DFT results

At the r2SCAN+rVV10 level, CdC10N2H8Br2 (Cmmm) shows an electron effective mass parallel to the layers of 3.1 mₑ, an electron effective mass m_n* (density of states) of 7.6 mₑ, an effective density of states in the conduction band at 300 K of 5.3e+20 cm⁻³, a CB1–CB2 separation of 1.08 eV, a hole mass of 1.2 mₑ and an in-plane hole effective mass m*_h,∥ of 0.80 mₑ.